First-principles data

ZnHgTe2 in P3m1, +1.5% biaxial strain in the (11-20) plane
functional: DFT-PBEsol
lowest optical phonon frequency at Γ (imaginary shown as negative): 19.85 cm-1

orthorhombic Sr$_{2}$CdO$_{3}$ in Immm, no. 71
functional: DFT-r2SCAN
lowest optical phonon frequency at Γ (imaginary shown as negative): 65.08 cm-1
mean electronic dielectric constant ε$_{∞}$: 4.135
direction-averaged n(0): 2.034

BC8 Si, at 2 GPa
functional: DFT (LDA)
lowest optical phonon frequency at Γ (imaginary shown as negative): 147.9 cm-1

SrCa2F6 in P-31m
functional: vdW-DF3-opt2
lowest optical phonon frequency at Γ (imaginary shown as negative): 65.69 cm-1

TiSe2Br2 in C2/m, on the lattice of ZrSe2Br2
functional: rVV10
lowest optical phonon frequency at Γ (imaginary shown as negative): 48.96 cm-1

orthorhombic Ru$_{2}$Cu$_{2}$Co in Immm, no. 71, on the lattice of Ru2Rh2Co
functional: DFT-r2SCAN
lowest optical phonon frequency at Γ (imaginary shown as negative): 87.56 cm-1

LaScAu2O6 in P2/m
functional: SevenNet-0 (machine-learned potential)
lowest optical phonon frequency at Γ (imaginary shown as negative): 49.08 cm-1

In2HfZn3 in P4/mmm
functional: PET-OMAD-S (machine-learned potential)
lowest optical phonon frequency at Γ (imaginary shown as negative): 52.43 cm-1